tetragonal Al2 Os1 Rh1 (I4/mmm) by r2SCAN => r2SCAN plasma frequency 6.57 eV, electrical resistivity of a square nanowire 8 nm wide at 300 K (r2SCAN) 13.0 μΩ-cm, r2SCAN electron-phonon resistivity at 77 K in the Ziman approximation 0.48 μΩ-cm, phonon-limited temperature coefficient of resistivity α (r2SCAN, 300 K) 0.38 % per K, electron transport lifetime τtr at 300 K (Drude model, r2SCAN) 30.7 fs, resistivity anisotropy ρ_max/ρ_min (r2SCAN) 1.12
hexagonal Pt1 Sb1 Sr1 (P6̄m2) by r2SCAN => r2SCAN plasma frequency 4.79 eV, electrical resistivity of a square nanowire 8 nm wide at 300 K (r2SCAN) 28.6 μΩ-cm, r2SCAN electron-phonon resistivity at 77 K in the Ziman approximation 5.64 μΩ-cm, phonon-limited temperature coefficient of resistivity α (r2SCAN, 300 K) 0.34 % per K, electron transport lifetime τtr at 300 K (Drude model, r2SCAN) 8.3 fs, resistivity anisotropy ρ_max/ρ_min (r2SCAN) 5.68
MgPd5Se (P4/mmm) by r2SCAN => r2SCAN plasma frequency 3.32 eV, electrical resistivity of a square nanowire 8 nm wide at 300 K (r2SCAN) 40.2 μΩ-cm, ρph(77 K) from Ziman's resistivity formula 5.04 μΩ-cm, phonon-limited temperature coefficient of resistivity α (r2SCAN, 300 K) 0.35 % per K, electron transport lifetime τtr at 300 K (Drude model, r2SCAN) 16.2 fs, resistivity anisotropy ρ_max/ρ_min (r2SCAN) 1.58
hexagonal antiperovskite NaBa₃N by r2SCAN => r2SCAN plasma frequency 2.69 eV, r2SCAN electron-phonon resistivity at 77 K in the Ziman approximation 8.02 μΩ-cm, phonon-limited temperature coefficient of resistivity α (r2SCAN, 300 K) 0.35 % per K, Drude transport lifetime τtr at T = 300 K 17.7 fs, resistivity anisotropy ρ_max/ρ_min (r2SCAN) 1.49, phonon-limited resistivity at 300 K along the most conductive direction (r2SCAN) 33.86 μΩ-cm